HSE run on TlPbI3 in Cmcm finished: calculated band gap = 2.8 eV; vs measured: band gap 2.3 eV (indirect)
r²SCAN run on Ni3Ge4 in C2/m, monoclinic finished: calculated band gap = 0.0 eV